Calculated properties

r²SCAN run on Ga4Ta [Im-3m] finished: magnetic moment per formula unit = 0.00 μB
r2SCAN+rVV10 run on PuInNa2Br6 [R3] finished: total magnetic moment = 5.0 μB per formula unit
r2SCAN+U+rVV10 run on MnCaCsBr5 [C2/c] finished: total spin moment per formula unit = 0.00 μB
vdW-DF-cx run on IrTiBr6 [C2/c] (remark: another spin order may be lower) finished: total spin moment per formula unit = 1.00 μB
r²SCAN run on Ni2CoB3 [Cmcm] finished: total spin moment = 0.00 μB/formula unit
LDA run on Cu3Au-type NiPt3 (remark: doubtful; other calculations of this phase find no net moment) finished: magnetic moment = 1.02 μB per formula unit
HSE run on HfMnCoRh [F-43m] (remark: another spin order may be lower) finished: magnetic moment = 5.09 μB per formula unit
LDA run on UPd2Pb2 [I4/mmm] finished: total magnetic moment per formula unit = 0.00 μB
r2SCAN+U run on CrGd2SbO7 [Imma] finished: net magnetic moment = 10.00 μB/formula unit
r²SCAN run on NiPt [C2/m] finished: net moment per formula unit = 1.24 μB
r2SCAN+D4 run on GeAsSe [Pnna] finished: magnetic moment = 0.00 μB/formula unit
r2SCANh run on TiCaN2 [Pmmn] finished: total magnetic moment = 0.00 μB per formula unit
r2SCAN+rVV10 run on IrTeI [P-3m1] finished: total magnetic moment = 0.00 μB per formula unit
LDA run on InPu [P4/mmm] (remark: other calculations of this phase find no net moment) finished: total magnetic moment = 5.54 μB per formula unit
r²SCAN run on Sc6MgNi2 [Immm] finished: magnetic moment per formula unit = 0.00 μB
r²SCAN run on La3Fe2 [C2/m] finished: total spin moment per formula unit = 0.00 μB
GGA-PBE run on WSc2B6 [R-3m] finished: magnetic moment = 0.00 μB/formula unit
r²SCAN run on ZnNi2Ge [Fm-3m] finished: total spin moment = 0.00 μB per formula unit
r²SCAN run on Co7Cr [P4/mmm] (remark: another spin order may be lower) finished: net moment = 14.89 μB/formula unit
r2SCAN+U run on Cs2Fe(SO4)2·6H2O [P21/c] finished: total magnetic moment = 4.00 μB per formula unit
r²SCAN run on HfIn3O6 [R-3] finished: magnetic moment per formula unit = 0.00 μB
LDA run on rutile MoO2 [P42/mnm] (remark: doubtful: the cells may differ in a second way, such as a distortion that only some of them made, so their differences needn't come from the stated change) finished: total magnetization per formula unit = 1.38 μ_B
r2SCAN+rVV10 run on Al5Ag3S9 [P21] finished: total spin moment = 0.00 μB per formula unit
r²SCAN run on Ba5NiCuAg3 [Cmc21] finished: net moment = 0.00 μB/formula unit
r²SCAN run on NbTi4C3N2 [R-3m] finished: total magnetic moment = 0.00 μB per formula unit
r²SCAN run on Ga5AlCo4Rh2 [I4/mmm] (remark: another spin order may be lower) finished: total magnetic moment = 2.07 μB/formula unit
r2SCAN+U run on TaAlNiO6 [P42nm] finished: total magnetization per formula unit = 0.00 μ_B
r²SCAN run on Ta4CuNa3O12 [P42/nmc] finished: magnetic moment = 0.00 μB/formula unit
rev-vdW-DF2 run on alpha-GeSe [Pnma] finished: magnetic moment per formula unit = 0.00 μB
r²SCAN run on RaRbAs [F-43m] finished: magnetic moment = 0.00 μB/formula unit
r2SCAN+U run on RuSn7Fe8La8Ca8O48 [P1] (remark: the magnetic order is undecided) finished: total magnetic moment = 2.00 μB per formula unit
r²SCAN run on Ga4RhCo2 [I4/mmm] finished: magnetic moment = 0.00 μB/formula unit